DFT results

crystal  space group  system  functional  result
orthorhombic MgP<sub>2</sub>  Pna2<sub>1</sub>  300 K  r2SCAN  size of cubic forces relative to harmonic forces in per cent for classical thermal motion 18; % of heat-carrying phonon scattering from 4ph processes 7; percentage contribution of tunneling to thermal conductivity 1
orthorhombic Sc<sub>3</sub>Au<sub>2</sub>In<sub>2</sub>  Cmmm  -  r2SCAN  elastic constant C<sub>44</sub> 25.3 GPa; elastic constant C<sub>55</sub> 47.8 GPa; elastic constant C<sub>66</sub> 51.4 GPa
monoclinic CsLiPuO<sub>3</sub>  P2<sub>1</sub>/m  -  r2SCAN+U  μ<sub>0M</sub> 0.43 T
monoclinic CuGa<sub>2</sub>Al  P2<sub>1</sub>/m  -  r2SCAN  ρλ figure of merit along the worst transport axis 16.5 ×10⁻¹⁶ Ω m²